Calculations on GaCuSeS (I212121) with r²SCAN yield a Frohlich constant for electrons of 0.192, a binding energy of the electron polaron of 6.8 meV, an electron-polaron mass m_pol of 0.13 m_0, a Fröhlich polaron coupling constant for holes of 0.408, a polaronic binding energy of a hole of 14 meV and an average LO phonon energy of 35 meV.
Calculations on HoSm2Tl3Te6 (C2/m) with r2SCAN+rVV10 (remark: 4f levels left out) yield a computed direct gap Eg^dir of 1.44 eV, a computed Eg^SOC of 0.59 eV and a computed Eg^dir (with SOC) of 1.22 eV.
With r²SCAN, we obtain for Cu4Lu2O5 (P21/m) a mass per unit volume of 7.52 g cm⁻³, a signed distance to the hull of all other phases (positive above) of 58 meV atom⁻¹ and an E_coh of 5.47 eV/atom.
Calculations on the La_Sc defect in Sc2AsS (R-3m) (1 in 14) with r²SCAN yield a density of states within about 0.4 eV of the Fermi energy of 0.393 states/eV per atom.